Y5Rh4In (P4/mmm) / DFT (r2SCAN) / plasma frequency 3.73 eV / rms Fermi velocity 4.92 ×10⁵ m/s / resistivity times mean free path 19.5 ×10⁻¹⁶ Ω m² / lowest plasma frequency 3.65 eV / highest plasma frequency 3.90 eV / resistivity times mean free path along best axis 19.1 ×10⁻¹⁶ Ω m²
BaMg5As4 (P-3m1) / r²SCAN shifted to the HSE06 gap / calculated onset above band gap 0.56 eV / onset of direct absorption at 10 per μm 2.26 eV / direct absorption at 589 nm 2.9 per μm / efficiency of an ideal solar cell 0.5 μm thick by direct absorption 17.3 %
MnSb4Se7 (C2/m) / r²SCAN+rVV10 / volume 26.5 Å³/atom
half-Heusler HfRhAs (F-43m) / DFT (r2SCAN) / elastic constant (C11) 226 GPa / elastic constant (C12) 136 GPa / elastic constant (C44) 75.2 GPa